Simulation summary

## Mo4CoRh intermetallic (F-43m)
MS-B86bl results
formation energy: 0.4 eV atom⁻¹

## tungsten monohydride (P6_3/mmc)
r²SCAN results
formation energy: 0.2 eV atom⁻¹